Calculated properties

| Compound | Symmetry | System | Functional | Work function [eV] |
|---|---|---|---|---|
| TaW3 | Fm-3m | (100) surface, ending in half a plane of TaW over 2 W | r2SCAN | 3.71 |
| kotulskite (PdTe) | - | (10-11) facet | r2SCAN | 4.82 |
| TaNiGe(013) surface | No. 62 | spin-unpolarized | r2SCAN | 4.46 |
| NiAgCu2(100) surface | No. 139 | 9.3-Å-thick slab | LDA | 4.99 |